Al5As3S3 [Pmm2], S vacancy, site 2h at 0.5 0.34 0.27 by r2SCAN with HSE06 band edges => ZPL for capture of a valence-band hole (initial charge state -1) 1.65 eV, Franck–Condon relaxation energy on hole trapping by the -1 charge state 0.48 eV, average phonon energy for hole capture in charge state -1 29 meV, classical activation energy for non-radiative capture of a hole by the defect with charge -1 0.73 eV, peak emission energy E_em for hole capture at charge -1 (if radiative) 1.18 eV, luminescence band width at 300 K for capture of a hole by the defect with charge -1 0.39 eV
Ba3 I2 S4 [C2/c, no. 15], Te on the I site (Te(I)) by r2SCAN+rVV10 with HSE06 band edges => ZPL (e⁻ capture at q = 0) 2.43 eV, reorganisation energy λ for electron capture by a centre of charge 0 0.80 eV, mean phonon energy ħω for electron capture at q = 0 16 meV, HR factor S, lower limit (e⁻ capture, charge state 0) 49.3, classical electron capture barrier ΔE_b (initial charge 0) 0.82 eV, peak photon energy emitted if electron capture by the 0 charge state is radiative 1.63 eV
Bi4 O11 V2 [Cm, no. 8], vacant O site (Va(O)), crystallographic site 2a located at 0.92, 0, 0.75 by r2SCAN with HSE06 band edges (remark: further charges may be stable; The perfect crystal gains by a distortion that a defect or a carrier set off in another calculation, so it is probably unstable at 0 K, and these numbers are for the undistorted form) => ZPL for capture of a valence-band hole (initial charge state +1) 2.14 eV, Franck–Condon relaxation energy on hole trapping by the +1 charge state 0.71 eV, average phonon energy for hole capture in charge state +1 82 meV, classical activation energy for non-radiative capture of a hole by the defect with charge +1 0.73 eV, peak emission energy E_em for hole capture at charge +1 (if radiative) 1.43 eV, luminescence band width at 300 K for capture of a hole by the defect with charge +1 0.59 eV
2H-moly disulfide, Al interstitial (Al(i)) by HSE06 (remark: further charges may be stable) => ZPL (e⁻ capture at q = +2) 0.99 eV, reorganisation energy λ for electron capture by a centre of charge +2 0.03 eV, peak photon energy emitted if electron capture by the +2 charge state is radiative 0.96 eV, free-to-bound emission linewidth at 300 K (electron capture in charge state +2) 0.09 eV
Al1 O6 Sc1 Te1 [P-31c, no. 163], Fe on the Sc site (Fe(Sc)) by r2SCAN with HSE06 band edges => ZPL for capture of a valence-band hole (initial charge state -1) 3.42 eV, Franck–Condon relaxation energy on hole trapping by the -1 charge state 0.70 eV, average phonon energy for hole capture in charge state -1 82 meV, Huang–Rhys factor (lower bound) for hole capture in the -1 charge state 8.6, classical activation energy for non-radiative capture of a hole by the defect with charge -1 2.62 eV, peak emission energy E_em for hole capture at charge -1 (if radiative) 2.72 eV
Cd1 Cu2 Se3 Si1 Te1 [Cm, no. 8], P on the Si site (P(Si)) by r2SCAN with HSE06 band edges => ZPL for capture of a valence-band hole (initial charge state 0) 0.92 eV, Franck–Condon relaxation energy on hole trapping by the 0 charge state 0.20 eV, average phonon energy for hole capture in charge state 0 19 meV, Huang–Rhys factor (lower bound) for hole capture in the 0 charge state 10.6, classical activation energy for non-radiative capture of a hole by the defect with charge 0 0.66 eV, peak emission energy E_em for hole capture at charge 0 (if radiative) 0.72 eV
Sr2ZnP2 [Ibam], P on Zn's site by r2SCAN+rVV10 with HSE06 band edges (remark: further charges may be stable) => ZPL for capture of a valence-band hole (initial charge state 0) 0.74 eV, Franck–Condon relaxation energy on hole trapping by the 0 charge state 0.50 eV, average phonon energy for hole capture in charge state 0 28 meV, classical activation energy for non-radiative capture of a hole by the defect with charge 0 0.03 eV
Mg4 Se5 Zn1 [R3m, no. 160], vacant Se site (Va(Se)), crystallographic site 3a located at 0, 0, 0.75 by r2SCAN+rVV10 with HSE06 band edges => ZPL (e⁻ capture at q = +1) 1.61 eV, reorganisation energy λ for electron capture by a centre of charge +1 1.09 eV, mean phonon energy ħω for electron capture at q = +1 19 meV, HR factor S, lower limit (e⁻ capture, charge state +1) 57.5, classical electron capture barrier ΔE_b (initial charge +1) 0.06 eV